Simulation summary

* bixbyite-type Fe2O3: PBEsol+DMFT at 600 K with no U on the anions photon energy at α = 5 × 10⁴ cm⁻¹ for an insulator in DMFT 3.3 eV, optical absorption coefficient α at λ = 633 nm (DMFT) 0.0 per μm, DMFT-calculated reflectivity R at λ = 633 nm 11 %, paramagnetic band gap in the DMFT optical calculation 3.1 eV, fraction of incident solar energy absorbed by the 200 nm insulating layer in DMFT 4 %; vs expt.: band gap = 1.9 eV (β)